First-principles data

| Formula | Symmetry | Functional | Result |
|---|---|---|---|
| LiHBrCl | Cm | r2SCAN+rVV10 shifted to the HSE06 gap | refractive index at long wavelengths 1.65; electronic permittivity 2.71; refractive index at 589 nm 1.67; birefringence at long wavelengths 0.177; birefringence at 589 nm 0.191; Abbe number 41 |
| Ba₂OIF | Cmme, #67 | r2SCAN+rVV10 shifted to the HSE06 gap | refractive index at long wavelengths 1.86; electronic permittivity 3.47; refractive index at 589 nm 1.90; birefringence at long wavelengths 0.047; birefringence at 589 nm 0.053; Abbe number 30 |
| Na₃CuSe₂ | R3̄c, #167 | r2SCAN+rVV10 shifted to the HSE06 gap | refractive index at long wavelengths 2.03; electronic permittivity 4.11; refractive index at 589 nm 2.13; birefringence at long wavelengths 0.232; birefringence at 589 nm 0.266; Abbe number 14 |
| BaNb₂O₆ | C2/m, #12 | r2SCAN shifted to the HSE06 gap | refractive index at long wavelengths 1.98; electronic permittivity 3.92; refractive index at 589 nm 2.02; birefringence at long wavelengths 0.128; birefringence at 589 nm 0.136; Abbe number 33 |
| Ce₄HfO₁₀ | R3̄m, #166 | r2SCAN shifted to the HSE06 gap | refractive index at long wavelengths 2.36; electronic permittivity 5.59; refractive index at 589 nm 2.49; birefringence at long wavelengths 0.020; birefringence at 589 nm 0.031; Abbe number 14 |
| K3Nd3P4S16 | C2/c | r2SCAN+rVV10 shifted to the HSE06 gap | refractive index at long wavelengths 2.12; electronic permittivity 4.50; refractive index at 589 nm 2.20; birefringence at long wavelengths 0.062; birefringence at 589 nm 0.075; Abbe number 19 |
| Sr₃AlO₄F | I4/mcm, #140 | r2SCAN shifted to the HSE06 gap | refractive index at long wavelengths 1.75; electronic permittivity 3.07; refractive index at 589 nm 1.77; birefringence at long wavelengths 0.009; birefringence at 589 nm 0.010; Abbe number 53 |
| Na3SiTe3 | P21/c | r2SCAN+rVV10 shifted to the HSE06 gap | refractive index at long wavelengths 2.39; electronic permittivity 5.73; refractive index at 589 nm 2.61; birefringence at long wavelengths 0.145; birefringence at 589 nm 0.168; onset of direct absorption at 1 per μm 2.83 eV |
| Na3PaSn2S6 | C2/m | r2SCAN shifted to the HSE06 gap | refractive index at long wavelengths 2.58; electronic permittivity 6.66; refractive index at 589 nm 2.84; birefringence at long wavelengths 0.341; birefringence at 589 nm 0.492; onset of direct absorption at 1 per μm 2.44 eV |
| K2TaH7 | C2/c | r2SCAN shifted to the HSE06 gap | refractive index at long wavelengths 1.94; electronic permittivity 3.75; refractive index at 589 nm 2.01; birefringence at long wavelengths 0.189; birefringence at 589 nm 0.273; Abbe number 16 |
| AgClF | C2/c | r2SCAN shifted to the HSE06 gap | refractive index at long wavelengths 3.48; electronic permittivity 12.1; birefringence at long wavelengths 1.607; birefringence at 589 nm 0.817; onset of direct absorption at 1 per μm 1.67 eV; calculated onset above band gap 0.02 eV |
| (NH₄)₄(CO₃)(HCO₃)₂·H₂O | Fmm2, #42 | r2SCAN+rVV10 shifted to the HSE06 gap | refractive index at long wavelengths 1.52; electronic permittivity 2.32; refractive index at 589 nm 1.53; birefringence at long wavelengths 0.125; birefringence at 589 nm 0.131; Abbe number 74 |